{"compound": "TiFe6Ge6", "space_group": "Immm", "method": "r2SCAN meta-GGA", "density [g/cm³]": 7.674, "mean distance to the nearest neighbour [Å]": 2.508, "lattice constant a [Å]": 5.025, "lattice constant b [Å]": 8.093, "lattice constant c [Å]": 8.713, "mean distance from the Ti site to its 20 nearest neighbours [Å]": 3.072}
{"compound": "Sc3Zr5Si3P5S32Cl2", "space_group": "P1", "method": "r²SCAN+rVV10", "density [g/cm³]": 2.82, "energy above competing phases [meV/atom]": 29, "cohesive energy [eV/atom]": 4.66}
{"compound": "Pb4BeS4Te", "space_group": "I4/m", "method": "r2SCAN meta-GGA", "density [g/cm³]": 7.149, "mean distance to the nearest neighbour [Å]": 2.557, "lattice constant a [Å]": 9.309, "lattice constant c [Å]": 5.863, "mean distance from the Be site to its 6 nearest neighbours [Å]": 2.558}
{"compound": "TaC", "space_group": "P63/mmc", "method": "r2SCAN meta-GGA", "density [g/cm³]": 13.68, "cohesive energy [eV/atom]": 8.13, "states at Fermi level [per eV per atom]": 0.338, "experiment": "TaC (Fm-3m): density = 14.48 g/cm³ (theoretical density); TaC (NaCl type, Fm-3m): cohesive energy = 8.46 eV per atom"}
{"compound": "Li4MgZr15N20", "space_group": "Pm", "method": "r2SCAN meta-GGA", "density [g/cm³]": 6.06, "energy above competing phases [meV/atom]": 8, "cohesive energy [eV/atom]": 6.50, "states at Fermi level [per eV per atom]": 0.16}
{"compound": "(H3O)UVO6", "space_group": "P21/c", "method": "r²SCAN+rVV10", "density [g/cm³]": 4.92, "energy above competing phases [meV/atom]": 12, "cohesive energy [eV/atom]": 5.36}
{"compound": "Hf4Ni3CuSn4", "space_group": "P-43m", "method": "r2SCAN meta-GGA", "density [g/cm³]": 10.46, "energy above competing phases [meV/atom]": 12, "cohesive energy [eV/atom]": 5.27, "states at Fermi level [per eV per atom]": 0.26}
{"compound": "amorphous As10Te78Se12", "method": "r²SCAN+rVV10", "remark": "a learned potential made the glass", "density [g/cm³]": 5.531, "Young's modulus [GPa]": 19.314, "mean coordination": 2.293, "mean bond length [Å]": 2.750, "formation energy [eV/atom]": 0.107}
{"compound": "melt-quenched amorphous Al–Si–O (22.6 at.% Al, 14.5 at.% Si and 62.9 at.% O)", "method": "r²SCAN+rVV10", "remark": "a learned potential made the glass", "density [g/cm³]": 2.747, "Young's modulus [GPa]": 109.245, "mean coordination of the cations": 4.273, "mean bond length [Å]": 1.737, "formation energy [eV/atom]": -3.074}
{"compound": "K2MoO3S", "space_group": "C2/m", "method": "r2SCAN meta-GGA", "density [g/cm³]": 2.95, "energy above competing phases [meV/atom]": -1, "cohesive energy [eV/atom]": 4.68}
{"compound": "amorphous Si49Ta41Ti10 oxide", "method": "a learned potential", "density [g/cm³]": 4.209, "number density [atoms/nm³]": 63.427, "mean coordination of the cations": 4.572}
{"compound": "ordered Cd0.25Zn0.75Se0.25Te0.75", "space_group": "Amm2", "method": "r2SCAN meta-GGA", "density [g/cm³]": 5.587, "mean distance to the nearest neighbour [Å]": 2.579, "lattice constant a [Å]": 4.331, "lattice constant b [Å]": 8.633, "lattice constant c [Å]": 12.25, "mean distance from the Zn site to its 4 nearest neighbours [Å]": 2.621}
{"compound": "CaHfF6", "space_group": "Fm-3m", "method": "HSE06 hybrid DFT", "density [g/cm³]": 3.580, "mean distance to the nearest neighbour [Å]": 2.026, "lattice constant a [Å]": 8.513, "experiment": "a = 8.462 Å (ordered ReO3 type, cubic, 298 K)"}
{"compound": "ordered Hf0.875Zr0.125O2", "space_group": "P1", "method": "r2SCAN meta-GGA", "density [g/cm³]": 9.90, "energy above competing phases [meV/atom]": 20, "cohesive energy [eV/atom]": 7.76}
{"compound": "melt-quenched amorphous GaGeTeS (atomic ratio Ga:Ge:Te:S = 14:40:23:23)", "method": "a learned potential", "density [g/cm³]": 4.603, "number density [atoms/nm³]": 36.696, "mean coordination": 3.252}
{"compound": "HeY8P8", "space_group": "F-43m", "system": "non-spin-polarized", "method": "r2SCAN meta-GGA", "density [g/cm³]": 4.28, "cohesive energy [eV/atom]": 5.19, "states at Fermi level [per eV per atom]": 0.046}
{"compound": "ordered Ba0.5Sr0.5AuSi", "space_group": "P-6m2", "system": "1/1 SL", "method": "r2SCAN meta-GGA", "density [g/cm³]": 7.236, "mean distance to the nearest neighbour [Å]": 2.810, "lattice constant a [Å]": 4.309, "lattice constant c [Å]": 9.632, "mean distance from Sr to its 12 nearest neighbours [Å]": 3.389, "mean distance from Ba to its 12 nearest neighbours [Å]": 3.538}
{"compound": "FeMn", "space_group": "Pmma", "method": "DFT (PBEsol)", "density [g/cm³]": 9.177, "mean distance to the nearest neighbour [Å]": 2.394, "lattice constant a [Å]": 3.880, "lattice constant b [Å]": 2.444, "lattice constant c [Å]": 4.228, "mean distance from the Mn site to its 12 nearest neighbours [Å]": 2.420}
{"compound": "ZrCo3Si2", "space_group": "C2/m", "method": "r2SCAN meta-GGA", "density [g/cm³]": 7.00}
{"compound": "Hf2Ag3B3", "space_group": "Amm2", "method": "r2SCAN meta-GGA", "density [g/cm³]": 11.04, "energy above competing phases [meV/atom]": 19, "cohesive energy [eV/atom]": 5.59, "states at Fermi level [per eV per atom]": 0.18}
{"compound": "Ba2Sr2AsPH2", "space_group": "P21", "method": "r²SCAN+rVV10", "density [g/cm³]": 4.19, "energy above competing phases [meV/atom]": 30, "cohesive energy [eV/atom]": 3.53}
{"compound": "wakefieldite (YVO4)", "method": "r²SCAN+rVV10", "density [g/cm³]": 4.28, "energy above competing phases [meV/atom]": -192, "cohesive energy [eV/atom]": 6.78, "experiment": "density = 4.22 g/cm³ (298 K)"}
{"compound": "PdGeTe4", "space_group": "P2/m", "method": "r²SCAN+rVV10", "density [g/cm³]": 7.174, "mean distance to the nearest neighbour [Å]": 2.718, "lattice constant a [Å]": 6.450, "lattice constant b [Å]": 4.018, "lattice constant c [Å]": 6.754, "β of the conventional cell [°]": 114.3}
{"compound": "Sr2ZnF6", "space_group": "Cmce", "method": "r2SCAN meta-GGA", "density [g/cm³]": 4.68}